formula & symmetry & case & method & result \\
\hline
PdNi₈ & I4/mmm & double counting: fixed, bands: r2scan, kelvin: 600 & r²SCAN+DMFT at 600 K with a fixed double counting & resistivity change with the assumed scattering rate scaled by 0.1 55 % \\
FeMn₃Nd₂Si₄ & P4̄m2 & - & r²SCAN+DMFT at 600 K with a fixed double counting & resistivity change with the assumed scattering rate scaled by 0.1 2 %; S²σ (paramagnetic, DMFT, T = 600 K) 0.0 μW/(cm K²); κe (DMFT, 600 K) 6.36 W/m-K \\